* HgCd4Te5 in R3m, electrons: r²SCAN with spin–orbit coupling (remark: The undoped crystal's own electrons and holes change the coefficient by 10 μV/K or more up to 10¹⁸ per cm³ at 900 K, and the second set's often at heavier doping and lower temperature too. Those values hang on the gap, and on giving electrons and holes the same relaxation time. r2SCAN usually makes a gap too narrow. HSE06 gives these bands a gap of 0.75 eV) Seebeck coefficient α for a doping density of 1e+18/cm³ at 600 K -235 uV/K, Seebeck coefficient α for a doping density of 1e+19/cm³ at 600 K -98 uV/K
* Ag₂BeGeS₄ in I-4, electrons: HSE06 with spin–orbit coupling Seebeck coefficient α for a doping density of 1e+18/cm³ at 600 K -416 uV/K, Seebeck coefficient α for a doping density of 1e+19/cm³ at 600 K -229 uV/K, Seebeck coefficient α for a doping density of 1e+20/cm³ at 600 K -116 uV/K, Seebeck coefficient α for a doping density of 1e+21/cm³ at 600 K -59 uV/K
* orthorhombic AlTl<sub>2</sub>F<sub>5</sub> in Cmcm, electrons: r²SCAN with spin–orbit coupling Seebeck coefficient α for a doping density of 1e+18/cm³ at 600 K -586 uV/K, Seebeck coefficient α for a doping density of 1e+19/cm³ at 600 K -390 uV/K, Seebeck coefficient α for a doping density of 1e+20/cm³ at 600 K -206 uV/K, Seebeck coefficient α for a doping density of 1e+21/cm³ at 600 K -68 uV/K
* orthorhombic AgLaSrSeS<sub>2</sub> in Cmcm, holes: HSE06 with spin–orbit coupling Seebeck coefficient α for a doping density of 1e+18/cm³ at 600 K 653 uV/K, Seebeck coefficient α for a doping density of 1e+19/cm³ at 600 K 455 uV/K, Seebeck coefficient α for a doping density of 1e+20/cm³ at 600 K 266 uV/K, Seebeck coefficient α for a doping density of 1e+21/cm³ at 600 K 108 uV/K
* rhombohedral KBO<sub>2</sub> in R-3c, holes: r²SCAN with spin–orbit coupling Seebeck coefficient α for a doping density of 1e+18/cm³ at 600 K 747 uV/K, Seebeck coefficient α for a doping density of 1e+19/cm³ at 600 K 548 uV/K, Seebeck coefficient α for a doping density of 1e+20/cm³ at 600 K 351 uV/K, Seebeck coefficient α for a doping density of 1e+21/cm³ at 600 K 160 uV/K
* hexagonal SrNaP in P-62m, holes: r²SCAN with spin–orbit coupling Seebeck coefficient α for a doping density of 1e+18/cm³ at 600 K 589 uV/K, Seebeck coefficient α for a doping density of 1e+19/cm³ at 600 K 394 uV/K, Seebeck coefficient α for a doping density of 1e+20/cm³ at 600 K 221 uV/K, Seebeck coefficient α for a doping density of 1e+21/cm³ at 600 K 143 uV/K
* olivine-type ScLiGeO<sub>4</sub>, electrons: HSE06 with spin–orbit coupling Seebeck coefficient α for a doping density of 1e+18/cm³ at 600 K -511 uV/K, Seebeck coefficient α for a doping density of 1e+19/cm³ at 600 K -316 uV/K, Seebeck coefficient α for a doping density of 1e+20/cm³ at 600 K -139 uV/K, Seebeck coefficient α for a doping density of 1e+21/cm³ at 600 K -38 uV/K
* rhombohedral PtZnBa<sub>3</sub>O<sub>6</sub> in R-3c, holes: HSE06 with spin–orbit coupling Seebeck coefficient α for a doping density of 1e+18/cm³ at 600 K 754 uV/K, Seebeck coefficient α for a doping density of 1e+19/cm³ at 600 K 555 uV/K, Seebeck coefficient α for a doping density of 1e+20/cm³ at 600 K 356 uV/K, Seebeck coefficient α for a doping density of 1e+21/cm³ at 600 K 150 uV/K
* cubic OsBa<sub>2</sub>H<sub>6</sub> in Fm-3m, holes: HSE06 with spin–orbit coupling Seebeck coefficient α for a doping density of 1e+18/cm³ at 600 K 740 uV/K, Seebeck coefficient α for a doping density of 1e+19/cm³ at 600 K 541 uV/K, Seebeck coefficient α for a doping density of 1e+20/cm³ at 600 K 344 uV/K, Seebeck coefficient α for a doping density of 1e+21/cm³ at 600 K 152 uV/K
* cotunnite-type PbBr<sub>2</sub>, holes: r²SCAN with spin–orbit coupling Seebeck coefficient α for a doping density of 1e+18/cm³ at 600 K 818 uV/K, Seebeck coefficient α for a doping density of 1e+19/cm³ at 600 K 620 uV/K, Seebeck coefficient α for a doping density of 1e+20/cm³ at 600 K 422 uV/K, Seebeck coefficient α for a doping density of 1e+21/cm³ at 600 K 223 uV/K
* monoclinic RbZn<sub>4</sub>B<sub>3</sub>O<sub>9</sub> in P2/c, electrons: HSE06 with spin–orbit coupling Seebeck coefficient α for a doping density of 1e+18/cm³ at 600 K -488 uV/K, Seebeck coefficient α for a doping density of 1e+19/cm³ at 600 K -293 uV/K, Seebeck coefficient α for a doping density of 1e+20/cm³ at 600 K -121 uV/K
* orthorhombic PdPS in Pbcn, holes: r²SCAN with spin–orbit coupling (remark: The undoped crystal's own electrons and holes change the coefficient by 10 μV/K or more up to 10¹⁹ per cm³ at 900 K, and the second set's often at heavier doping and lower temperature too. Those values, of which some even have their sign reversed, hang on the gap, and on giving electrons and holes the same relaxation time. r2SCAN usually makes a gap too narrow. HSE06 gives these bands a gap of 1.80 eV) Seebeck coefficient α for a doping density of 1e+18/cm³ at 600 K 765 uV/K, Seebeck coefficient α for a doping density of 1e+19/cm³ at 600 K 570 uV/K, Seebeck coefficient α for a doping density of 1e+20/cm³ at 600 K 371 uV/K, Seebeck coefficient α for a doping density of 1e+21/cm³ at 600 K 169 uV/K
* Sr2Nb2O7 in Cmcm, holes: r²SCAN with spin–orbit coupling Seebeck coefficient α for a doping density of 1e+18/cm³ at 600 K 777 uV/K, Seebeck coefficient α for a doping density of 1e+19/cm³ at 600 K 578 uV/K, Seebeck coefficient α for a doping density of 1e+20/cm³ at 600 K 380 uV/K, Seebeck coefficient α for a doping density of 1e+21/cm³ at 600 K 185 uV/K
* tetragonal LiRbS in P4/nmm, electrons: HSE06 with spin–orbit coupling Seebeck coefficient α for a doping density of 1e+18/cm³ at 600 K -445 uV/K, Seebeck coefficient α for a doping density of 1e+19/cm³ at 600 K -251 uV/K, Seebeck coefficient α for a doping density of 1e+20/cm³ at 600 K -93 uV/K
* trigonal TiLaSbO<sub>6</sub> in P312, electrons: r²SCAN with spin–orbit coupling Seebeck coefficient α for a doping density of 1e+18/cm³ at 600 K -623 uV/K, Seebeck coefficient α for a doping density of 1e+19/cm³ at 600 K -426 uV/K, Seebeck coefficient α for a doping density of 1e+20/cm³ at 600 K -235 uV/K, Seebeck coefficient α for a doping density of 1e+21/cm³ at 600 K -80 uV/K
* tetragonal Hf<sub>3</sub>GeO<sub>8</sub> in I-42m, holes: HSE06 with spin–orbit coupling Seebeck coefficient α for a doping density of 1e+18/cm³ at 600 K 802 uV/K, Seebeck coefficient α for a doping density of 1e+19/cm³ at 600 K 604 uV/K, Seebeck coefficient α for a doping density of 1e+20/cm³ at 600 K 407 uV/K, Seebeck coefficient α for a doping density of 1e+21/cm³ at 600 K 222 uV/K
* trigonal ZnMgSeS in P3m1, electrons: HSE06 with spin–orbit coupling Seebeck coefficient α for a doping density of 1e+18/cm³ at 600 K -367 uV/K, Seebeck coefficient α for a doping density of 1e+19/cm³ at 600 K -181 uV/K, Seebeck coefficient α for a doping density of 1e+20/cm³ at 600 K -56 uV/K
* CsOH in Pnma, holes: HSE06 with spin–orbit coupling Seebeck coefficient α for a doping density of 1e+18/cm³ at 600 K 875 uV/K, Seebeck coefficient α for a doping density of 1e+19/cm³ at 600 K 676 uV/K, Seebeck coefficient α for a doping density of 1e+20/cm³ at 600 K 478 uV/K, Seebeck coefficient α for a doping density of 1e+21/cm³ at 600 K 280 uV/K
* Cu2InAlS4 in I-42m, electrons: HSE06 with spin–orbit coupling Seebeck coefficient α for a doping density of 1e+18/cm³ at 600 K -395 uV/K, Seebeck coefficient α for a doping density of 1e+19/cm³ at 600 K -206 uV/K, Seebeck coefficient α for a doping density of 1e+20/cm³ at 600 K -70 uV/K
* NaSr3NbO6 in R-3c, holes: HSE06 with spin–orbit coupling Seebeck coefficient α for a doping density of 1e+18/cm³ at 600 K 808 uV/K, Seebeck coefficient α for a doping density of 1e+19/cm³ at 600 K 610 uV/K, Seebeck coefficient α for a doping density of 1e+20/cm³ at 600 K 412 uV/K, Seebeck coefficient α for a doping density of 1e+21/cm³ at 600 K 217 uV/K
* tetragonal AlGaMgS<sub>4</sub> in I-4, holes: HSE06 with spin–orbit coupling Seebeck coefficient α for a doping density of 1e+18/cm³ at 600 K 841 uV/K, Seebeck coefficient α for a doping density of 1e+19/cm³ at 600 K 643 uV/K, Seebeck coefficient α for a doping density of 1e+20/cm³ at 600 K 444 uV/K, Seebeck coefficient α for a doping density of 1e+21/cm³ at 600 K 245 uV/K
* Cu2ZnIn2S5 in Cm, electrons: HSE06 with spin–orbit coupling Seebeck coefficient α for a doping density of 1e+18/cm³ at 600 K -357 uV/K, Seebeck coefficient α for a doping density of 1e+19/cm³ at 600 K -174 uV/K, Seebeck coefficient α for a doping density of 1e+20/cm³ at 600 K -56 uV/K
* rhombohedral CaSrF<sub>4</sub> in R-3m, electrons: r²SCAN with spin–orbit coupling Seebeck coefficient α for a doping density of 1e+18/cm³ at 600 K -505 uV/K, Seebeck coefficient α for a doping density of 1e+19/cm³ at 600 K -309 uV/K, Seebeck coefficient α for a doping density of 1e+20/cm³ at 600 K -132 uV/K
* orthorhombic ScGeSe<sub>3</sub> in Cmc2<sub>1</sub>, holes: r²SCAN with spin–orbit coupling (remark: The undoped crystal's own electrons and holes change the coefficient by 10 μV/K or more up to 10²¹ per cm³ at 300 K, up to 10²¹ at 600 K and up to 10²¹ at 900 K, and the second set's often at heavier doping and lower temperature too. Those values, of which some even have their sign reversed, hang on the overlap, and on giving electrons and holes the same relaxation time. r2SCAN can close a real gap. HSE06 gives these bands no gap) Seebeck coefficient α for a doping density of 1e+18/cm³ at 600 K 0 uV/K, Seebeck coefficient α for a doping density of 1e+19/cm³ at 600 K 0 uV/K, Seebeck coefficient α for a doping density of 1e+20/cm³ at 600 K 0 uV/K, Seebeck coefficient α for a doping density of 1e+21/cm³ at 600 K -2 uV/K
* Li2ZrF6 in P-31m, electrons: r²SCAN with spin–orbit coupling (remark: The electrons are so heavy that they may hop rather than move in bands, which the calculation assumes) Seebeck coefficient α for a doping density of 1e+18/cm³ at 600 K -894 uV/K, Seebeck coefficient α for a doping density of 1e+19/cm³ at 600 K -696 uV/K, Seebeck coefficient α for a doping density of 1e+20/cm³ at 600 K -498 uV/K, Seebeck coefficient α for a doping density of 1e+21/cm³ at 600 K -300 uV/K
* monoclinic In<sub>3</sub>YS<sub>6</sub> in P2<sub>1</sub>/m, electrons: r²SCAN with spin–orbit coupling Seebeck coefficient α for a doping density of 1e+18/cm³ at 600 K -465 uV/K, Seebeck coefficient α for a doping density of 1e+19/cm³ at 600 K -280 uV/K, Seebeck coefficient α for a doping density of 1e+20/cm³ at 600 K -139 uV/K, Seebeck coefficient α for a doping density of 1e+21/cm³ at 600 K -49 uV/K
* Bi3TaO7 in P-1, electrons: r²SCAN with spin–orbit coupling Seebeck coefficient α for a doping density of 1e+18/cm³ at 600 K -738 uV/K, Seebeck coefficient α for a doping density of 1e+19/cm³ at 600 K -539 uV/K, Seebeck coefficient α for a doping density of 1e+20/cm³ at 600 K -340 uV/K, Seebeck coefficient α for a doping density of 1e+21/cm³ at 600 K -137 uV/K
* hexagonal SnZnLa in P6<sub>3</sub>/mmc, holes: HSE06 with spin–orbit coupling Seebeck coefficient α for a doping density of 1e+18/cm³ at 600 K -30 uV/K, Seebeck coefficient α for a doping density of 1e+19/cm³ at 600 K -30 uV/K, Seebeck coefficient α for a doping density of 1e+20/cm³ at 600 K -30 uV/K, Seebeck coefficient α for a doping density of 1e+21/cm³ at 600 K 6 uV/K
* orthorhombic Sc<sub>2</sub>TeSe<sub>2</sub> in Immm, electrons: r²SCAN with spin–orbit coupling (remark: The undoped crystal's own electrons and holes change the coefficient by 10 μV/K or more up to 10¹⁹ per cm³ at 900 K, and the second set's often at heavier doping and lower temperature too. Those values hang on the gap, and on giving electrons and holes the same relaxation time. r2SCAN usually makes a gap too narrow. HSE06 gives these bands a gap of 1.16 eV) Seebeck coefficient α for a doping density of 1e+18/cm³ at 600 K -641 uV/K, Seebeck coefficient α for a doping density of 1e+19/cm³ at 600 K -446 uV/K, Seebeck coefficient α for a doping density of 1e+20/cm³ at 600 K -256 uV/K, Seebeck coefficient α for a doping density of 1e+21/cm³ at 600 K -97 uV/K
* tetragonal AgLaOTe in P4/nmm, holes: r²SCAN with spin–orbit coupling Seebeck coefficient α for a doping density of 1e+18/cm³ at 600 K 530 uV/K, Seebeck coefficient α for a doping density of 1e+19/cm³ at 600 K 336 uV/K, Seebeck coefficient α for a doping density of 1e+20/cm³ at 600 K 168 uV/K, Seebeck coefficient α for a doping density of 1e+21/cm³ at 600 K 68 uV/K
* Ca3BN3 in P4/mmm, electrons: r²SCAN with spin–orbit coupling (remark: The undoped crystal's own electrons and holes change the coefficient by 10 μV/K or more up to 10¹⁸ per cm³ at 900 K, and the second set's often at heavier doping and lower temperature too. Those values hang on the gap, and on giving electrons and holes the same relaxation time. r2SCAN usually makes a gap too narrow. HSE06 gives these bands a gap of 1.32 eV) Seebeck coefficient α for a doping density of 1e+18/cm³ at 600 K -475 uV/K, Seebeck coefficient α for a doping density of 1e+19/cm³ at 600 K -281 uV/K, Seebeck coefficient α for a doping density of 1e+20/cm³ at 600 K -122 uV/K, Seebeck coefficient α for a doping density of 1e+21/cm³ at 600 K -82 uV/K
* monoclinic Bi<sub>6</sub>TiO<sub>16</sub>P<sub>2</sub> in C2, holes: HSE06 with spin–orbit coupling Seebeck coefficient α for a doping density of 1e+18/cm³ at 600 K 798 uV/K, Seebeck coefficient α for a doping density of 1e+19/cm³ at 600 K 599 uV/K, Seebeck coefficient α for a doping density of 1e+20/cm³ at 600 K 401 uV/K, Seebeck coefficient α for a doping density of 1e+21/cm³ at 600 K 204 uV/K